Simulation summary

1. Al1 In2 Sb3 (No. 65): DFT-PBEsol energy difference ΔE with respect to the I4/mmm ordered configuration 4.789 meV/atom